DFT results

Task: estimate the HSE06, as a correction to r2SCAN result for a (21-34)-oriented surface of rhombohedral TmSm3O6 (R-3) (remark: about 0.3 eV less on a face of like energy; 4f levels left out).
Answer: surface electron affinity (EA) from the HSE06 hybrid functional 0.23 eV and surface ionisation energy (IE) of the most stable crystal face calculated with HSE06 5.84 eV